## TiW<sub>6</sub>Re<sub>3</sub> [R-3m]
r2SCAN, from the optical spectrum results
Drude plasma frequency: 4.29 eV